Simulation summary

| crystal | space group | method | net spin moment [μ_B/atom] |
|---|---|---|---|
| PdNa32O15 | #229 | r2SCAN meta-GGA | 0.0 |